| compound | space group | case | theory | remark | result |
|---|---|---|---|---|---|
| P4/mmm FePt(101) on C2/c Nb2O5(100) | - | - | r2SCAN+rVV10 with HSE06 band edges | this method failed a lab check: a barrier's change between two metals on one substrate | electron injection barrier 0.48 eV; hole injection barrier 3.63 eV |
| CuKO | No. 63 | - | HSE06 hybrid DFT | - | computed direct band gap 2.609 eV |
| Fe2Nb2Y | No. 139 | - | r2SCAN meta-GGA | - | closest Fe–Fe contact distance 2.27 Å; nearest-neighbour bond length d(Nb–Fe) 2.53 Å; nearest-neighbour bond length d(Y–Fe) 3.22 Å |
| FeLiO6Si2 | No. 14 | - | r2SCAN+U | - | bulk modulus 95 GPa |
| O8SnZn6 | No. 225 | - | PBEsol+U | - | lowest zone-center optical phonon frequency (negative if imaginary) 64.82 cm⁻¹; average high-frequency dielectric constant 4.846; long-wavelength refractive index n_∞ averaged over polarisation directions 2.201; optical birefringence (extraordinary minus ordinary) 0.000 |
| CdCu2SnTe4 | No. 121 | - | PET-OMat-S (machine-learned potential) | - | cell volume per atom 31 Å^3/atom |
| Ca2CdO6Te | No. 14 | - | r2SCAN meta-GGA | - | E_above_hull 0.0 meV/atom; cohesive energy E_c 4.64 eV/atom; calculated density 5.40 g/cm^3; ΔH_f (incl. SOC) -2.178 eV/atom |
| Cl4Hf2SeTe3 | No. 8 | - | SevenNet-l3i5+D3(BJ) (machine-learned potential) | without LO-TO splitting | highest Γ-point phonon frequency 281 cm⁻¹ |
| Cl8RaSr3 | No. 139 | - | r2SCAN+rVV10 | - | electron DOS effective mass 0.48 mₑ; CB effective density of states at room temperature 8.3e+18 per cm³; E_CB2 − E_CB1 0.25 eV; m_h* 1.3 mₑ; hole DOS effective mass 3.9 mₑ; N_V (300 K) 1.9e+20 per cm³ |
| Ba2Ga5Sn3 | No. 15 | - | r2SCAN meta-GGA | - | elastic stiffness constant C46 -2.0 GPa |
| C13H3BBr6F2N2S | No. 2 | - | r2SCAN+rVV10 | - | magnitude of e²qQ/h at the S site 30.3 MHz; highest zero-field quadrupole resonance frequency of the S nuclei 16.2 MHz |
| 1L-CdBr2/1L-HfS3 | - | - | r2SCAN+rVV10 | - | interlayer adhesion energy 12.4 meV Å⁻²; interfacial distance 3.47 Å; interface dipole potential step -0.0140 eV |
| Pd5AgGe2 | Immm | - | r2SCAN meta-GGA | - | cell volume per atom 16 Å^3/atom |
| I4/mcm Ta5Si3(101) on Pmc21 AlGaN2(100) [wurtzite (11-20)] | - | - | r2SCAN+rVV10 | this method failed a lab check: work of separation | work of separation (WoS) 2.84 J m⁻² |
| film of TiN(100) on CsO(011) | - | - | r2SCAN+rVV10 | - | closest atomic contact across the interface 3.44 Å; interfacial dipole energy 1.18 eV |
| Li2Zn2AsP | Cm | +1.2% uniaxial strain along [100] | r2SCAN meta-GGA | - | unit cell dimension a 15.16 Å; b lattice parameter 4.058 Å; c lattice constant 7.051 Å; calculated density 4.363 g/cm^3; average nearest-neighbor distance 2.492 Å; shortest Zn nearest-neighbour distance 2.420 Å |
| Ge12MgNi7O32 | No. 8 | - | r2SCAN+U | - | cell volume per atom 10 Å^3/atom |
| Mo5V2 | No. 12 | - | r2SCAN meta-GGA | - | electric field gradient (EFG) V_zz at vanadium nuclei -0.22 ×10²¹ V/m²; V-site field-gradient asymmetry parameter 0.93; magnitude of e²qQ/h at the V site 0.276 MHz; highest zero-field quadrupole resonance frequency of the V nuclei 0.054 MHz |
| Cu3MnO6 | No. 65 | - | r2SCAN+U | - | cell volume per atom 10 Å^3/atom |
| B2Ir5La2 | No. 166 | - | r2SCAN meta-GGA | - | cell volume per atom 16 Å^3/atom |
| Ga2O6Ti7 | No. 12 | - | r2SCAN meta-GGA | - | shear modulus 103 GPa; Young's modulus E 259 GPa; Poisson's ratio ν 0.26; calculated density 5.34 g/cm^3; inverse volume compressibility 179 GPa; universal anisotropic index 0.22 |
| AlSb3Sr3 | No. 64 | Va_Al center | HSE06 hybrid DFT | - | (+/−) thermodynamic transition level above the valence band edge 0.36 eV; (+/−) thermodynamic transition level below the conduction band edge 0.67 eV; (−/2−) thermodynamic transition level above the valence band edge 0.38 eV; (−/2−) thermodynamic transition level below the conduction band edge 0.65 eV; (2−/3−) thermodynamic transition level above the valence band edge 0.57 eV; (2−/3−) thermodynamic transition level below the conduction band edge 0.45 eV |
| Y5RhS4 | I4/mmm | - | r2SCAN meta-GGA | - | product of resistivity and electron mean free path along the least favourable axis 38.8 ×10⁻¹⁶ Ω m² |
| Cs2F6TlV | No. 166 | - | r2SCAN + SOC | - | total spin magnetisation (μ₀M_spin) 0.12 T |
| AuNi4Sn3 | No. 123 | same cell size and shape as Ni4AuGa3 | DFT-LDA | - | computed bandgap 0.0 eV |
| half-Heusler MgNiSb | No. 216 | - | r2SCAN meta-GGA | - | lowest of the three principal plasma energies 5.88 eV; ratio of the second-largest to the largest principal plasma energy 1; solar absorptivity of a planar surface 45 %; T_vis (daylight, 200 nm thick film) 7 %; plasmonic quality factor −ε_1/ε_2 at 555 nm 0.00; optical reflectance for 555 nm light 10 % |
| Co6Al5Si | Cmmm | (001) surface, ending in 3 Co over Al2Si and, on the other side, ending in 3 Al over 3 Co | r2SCAN meta-GGA | - | averaged surface energy E_surf 2.75 J m⁻²; mean tensile surface stress averaged over in-plane directions 3.3 N/m |
| AlMoSbO6 | P-31c | - | HSE06 hybrid DFT | - | computed smallest direct band-gap energy E_g,dir 1.95 eV |
| La5SSb4 | No. 166 | (10-17) face | r2SCAN meta-GGA | - | γ_surf 0.7 J m⁻² |
| majindeite (Mg2Mo3O8) | - | Si_O center (next to 2 Mg and 2 Mo), on 1 of 16 sublattice sites | PBEsol+DMFT | doubtful: the cells may differ in a second way, such as a distortion that only some of them made, so their differences needn't come from the stated change | largest long-lived d-shell local moment in the paramagnetic state 0.879 μ_B; largest unscreened (instantaneous) d-shell local moment 1.706 μ_B |
| GeMnO4 | No. 65 | - | r2SCAN+U | - | energy offset ΔE to the next same-spin valence band 0.44 eV |
| AuKSSe | No. 26 | - | TASK | - | harmonic mean of the directional hole effective masses 1.799 mₑ |